Crystal & Symmetry & Theory & Calculated onset–gap separation (E$_{onset}$ − E$_{gap}$) [eV] & Lowest photon energy with direct absorption coefficient α$_{dir}$ ≥ 10 μm⁻¹ [eV] & Direct absorption coefficient at 589 nm [per μm] & Ideal solar conversion efficiency of a 0.5 micron thick PV cell without phonon-assisted absorption [%] \\
\hline
Li$_{2}$HfI$_{6}$ & R-3 & r²SCAN shifted to the HSE06 gap+SOC & 0.13 & 3.04 & 0.00 & 7.5 \\
Sc$_{6}$IrO$_{12}$ & R-3 & r²SCAN shifted to the HSE06 gap & 0.10 & 2.45 & 0.00 & 16.9 \\
Sr3InN3 & P63/m & r²SCAN shifted to the HSE06 gap & 0.45 & 2.31 & 7.2 & 19.7 \\
CaBiCoO$_{5}$ & P2$_{1}$/c & r²SCAN+U shifted to the HSE06 gap & 0.28 & 3.01 & 0.00 & 7.5 \\